First-principles data

With r2SCAN+rVV10, we obtain for VN(100) (Fm3̄m) on SnO₂(110) (P4₂/mnm) a shortest film–substrate distance of 1.97 Å and a dipole-induced potential shift at the interface of -2.06 eV.
With r²SCAN, we obtain for Ba1 Bi1 O8 P2 in P3̄, trigonal a Vzz at the Ba nucleus of 6.44 ×10²¹ V/m², a quadrupole asymmetry parameter for barium of 0.00, a Ba NQCC (absolute value) of 36.7 MHz, a highest ν_NQR(Ba) of 18.4 MHz, a Vzz at the Bi nucleus of -10.3 ×10²¹ V/m² and a quadrupole asymmetry parameter for bismuth of 0.00.
With r²SCAN, we obtain for N2 Ni1 Y2 in I4/mmm, tetragonal an absorptive part of the interband relative permittivity at 3 eV of 4.2 and an absorptive part of the interband relative permittivity at 5 eV of 5.8.
With r2SCAN+rVV10, we obtain for Cd(NH2)I in Pmma a convex hull distance ΔE_hull of 11 meV atom⁻¹, a cohesive energy of 2.90 eV per atom, a mass per unit volume of 4.60 g/cm³ and a formation energy E_f calculated with spin–orbit coupling (SOC) of -0.445 eV per atom.